Calculated properties

AuPuI₆ (P1̄, triclinic) by r2SCAN+rVV10 → distance to the convex hull 35 meV per atom, energy of cohesion 2.73 eV/atom, ρ 6.49 g/cm3, SOC-corrected formation energy -0.669 eV/atom
K2PbZn2S4 (C2/m) by r2SCAN+rVV10 → distance to the convex hull 30 meV per atom, energy of cohesion 3.34 eV/atom, ρ 4.10 g/cm3, SOC-corrected formation energy -1.017 eV/atom
Al₂SbTe₄ (P4/nnc, tetragonal) by r2SCAN+rVV10 → distance to the convex hull 0.0 meV per atom, energy of cohesion 3.31 eV/atom, ρ 4.98 g/cm3, SOC-corrected formation energy -0.401 eV/atom
Rb₂AgGaF₆ (Fm3̄m, cubic) by r²SCAN → distance to the convex hull 0.0 meV per atom, energy of cohesion 3.94 eV/atom, ρ 4.82 g/cm3
KSmF₄ (Pnma, orthorhombic) by r²SCAN (remark: 4f levels left out) → distance to the convex hull 0.0 meV per atom, ρ 5.05 g/cm3
KNbSiO₅ (C2/c, monoclinic) by r²SCAN → distance to the convex hull 62 meV per atom, energy of cohesion 6.10 eV/atom, ρ 3.81 g/cm3
C₄H₄ILiO₅ (P2₁/c, monoclinic) by r2SCAN+rVV10 → distance to the convex hull 177 meV per atom, energy of cohesion 4.71 eV/atom, ρ 2.44 g/cm3, SOC-corrected formation energy -0.874 eV/atom
Rb₂CaMnF₆ (Fm3̄m, cubic) by r2SCAN+U → distance to the convex hull 0.0 meV per atom, ρ 3.85 g/cm3